DFT results

formula	symmetry	theory	remark	result
Pb2 S3 Se1 Sn2	R-3m, rhombohedral	DFT (LDA)	-	unit-cell volume (hexagonal axes) 592.8 Å³; number of formula units Z 3; volume per atom 24.70 Å³
Al5 Co1 Ni4	C2/m, monoclinic	PET-OMat-S (machine-learned potential)	-	unit-cell volume (Z = 2) 239.1 Å³
kagome-staircase Ni3V2O8	-	hybrid DFT (HSE06)	-	unit-cell volume 555.4 Å³; number of atoms in the cell 52
Ba2 Bi1 Fe1 O6	Fm-3m, cubic	r2SCAN+U	-	unit-cell volume 564.8 Å³; number of atoms in the cell 40
Te1 Zr3	I-4, tetragonal	r2SCAN+rVV10	-	unit-cell volume 728.0 Å³; number of formula units Z 8
Ge1 Sb2 Se2 Te2	R3m, rhombohedral	rev-vdW-DF2	-	unit-cell volume (hexagonal axes) 598.1 Å³; number of formula units Z 3; volume per atom 28.48 Å³
SrPb4S5	Immm	DFT (r2SCAN)	-	unit-cell volume 538.0 Å³; number of atoms in the cell 20; volume per atom 26.90 Å³
Al3 Au1 Gd1	I4mm, tetragonal	DFT-PBEsol	-	unit-cell volume 193.8 Å³; number of atoms in the cell 10
C15 NbCo2	-	DFT (LDA)	-	unit-cell volume 288.0 Å³; number of formula units Z 8
ScNb2B6	P6/mmm	DFT-PBEsol	-	unit-cell volume 82.74 Å³; number of formula units Z 1; volume per atom 9.194 Å³
Al1 As4 Ga4 P1	R3m, rhombohedral	PET-OMat-S+D3(BJ) (machine-learned potential)	-	unit-cell volume (hexagonal axes) 670.6 Å³; number of formula units Z 3
K1 N6 Na1	P4/nbm, tetragonal	DFT (r2SCAN)	-	unit-cell volume 229.6 Å³; number of atoms in the cell 16
Hf3 N3 Y1	R-3m, rhombohedral	DFT (r2SCAN)	-	unit-cell volume (hexagonal axes) 589.3 Å³; number of atoms in the cell 42
Ag2 In7 Sr3	R-3m, rhombohedral	DFT (r2SCAN)	-	unit-cell volume (hexagonal axes) 963.0 Å³; number of atoms in the cell 36
Na2 Pd2 Sn1	R-3m, rhombohedral	DFT (r2SCAN)	-	unit-cell volume (hexagonal axes, Z = 3) 305.7 Å³
Mo2 O9 W1	P-3m1, trigonal	DFT-PBEsol	-	unit-cell volume (12 atoms) 164.1 Å³
Al1 N1	-	r2SCAN+rVV10	-	unit-cell volume 41.48 Å³; number of formula units Z 2
Au1 Se2 Sr1	C2/m, monoclinic	DFT (LDA)	doubtful: the cells may differ in a second way, such as a distortion that only some of them made, so their differences needn't come from the stated change	unit-cell volume (Z = 2) 195.1 Å³
Pb3(B3O7)(NO3)	Pnma	DFT-PBEsol	-	unit-cell volume (68 atoms) 924.1 Å³; volume per atom 13.59 Å³
Cs2Na3H5	C2/m	optB86b-vdW	-	unit-cell volume 405.8 Å³; number of formula units Z 2; volume per atom 20.29 Å³
Ba2ZnAsP	Ima2	WC	-	unit-cell volume 576.0 Å³; number of formula units Z 4; volume per atom 28.80 Å³
CaYLi2Ga2	P-3m1	PET-OMat-S (machine-learned potential)	-	unit-cell volume (Z = 1) 136.1 Å³; volume per atom 22.68 Å³
Ge1 O8 Si2 Sn1	Imm2, orthorhombic	DFT-PBEsol	-	unit-cell volume 223.8 Å³; number of formula units Z 2
C4 Si1 Ta5	P6_3/mmc, hexagonal	DFT-PBEsol	-	unit-cell volume (Z = 2) 239.2 Å³